First-principles data

formula; space group; theory; magnetic moment [μB/formula unit]
MnNiP4; P2/m; r2SCAN; 0.00